LaAu8Ga4 in I4/mmm / r2SCAN meta-GGA / absolute value of eQV_zz/h at the gallium nucleus 11.1 MHz / highest Ga NQR frequency 5.62 MHz
TaW7 in P4/mmm / PBEsol + spin-orbit coupling / plasma frequency 6.0 eV / rms electron speed at EF 0.79 ×10⁶ m/s / total DOS at the Fermi level (both spins) 0.35 per eV per atom / λ 0.19 / λtr 0.20 / energy below which phonons contribute 50% of the transport coupling constant λtr 21 meV
CaAu2InAl in P4/nmm / r2SCAN meta-GGA / Bader volume averaged over Ca sites 14.8 Å3 / Bader volume averaged over Au sites 31.6 Å3 / Bader volume averaged over In sites 22.4 Å3 / Bader volume averaged over Al sites 8.4 Å3
RbLiMgSe2 in I-4m2 / MACE-MPA-0+D3(BJ) (machine-learned potential) (remark: without LO-TO splitting) / highest phonon wavenumber at q = 0 (without LO–TO splitting) 362 1/cm
Hf2Se3S in P-3m1, at a temperature of 600 K / r²SCAN+rVV10 / lattice thermal conductivity along the a axis 4.8 W m-1 K-1 / b-direction phonon thermal conductivity kph 4.8 W m-1 K-1 / κL,c 1.1 W m-1 K-1
In2Al2AsSb3 in Pmm2 / r2SCAN meta-GGA (remark: doubtful) / effective mass of electrons 0.07 m₀
Ca2PtO4 in Imma / r2SCAN meta-GGA / distance to the convex hull 94 meV/atom / cohesive energy per atom 5.15 eV/atom / ρ_calc 5.72 g/cm3 / formation energy with SOC -2.134 eV/atom
Sc2CuIn in Fm-3m / r2SCAN meta-GGA / lightness in the CIE L*a*b* color space 73 / colour parameter a* 1 / color parameter b* 7 / C* (CIELAB color) 7